Computed values

DFT (r2SCAN) run on Ta11V4 [P42/mnm, tetragonal], F in an interstitial position (F(i)) finished: binding energy of one added F atom = 1.86 eV, volume that one added F atom takes up = 9.0 Å³, change of the cell's net moment with one F atom added = 0.00 μB